r2SCAN+rVV10 run on HgP2 (space group P-3m1) finished: mean Bader atomic volume of mercury = 29.1 Å3, mean Bader atomic volume of phosphorus = 19.7 Å3
LDA run on Rb2SeBr4I2 (space group C2/m, #12) (remark: doubtful) finished: hole eff. mass (directional harmonic avg.) = 1.063 m₀
Meep, on r2SCAN run on InTaO3 (space group Fd-3m) finished: ER of the wire-grid polarizer (WGP) at 248 nm = 32.7 dB, WGP transmission T (λ = 248 nm) = 45 %
r²SCAN run on In3SnO6 (space group R-3, #148), absolute temperature 600 K finished: phonon frequency below which 50% of the heat is carried = 48 cm-1, phonon frequency below which 90% of the heat is carried = 136 cm-1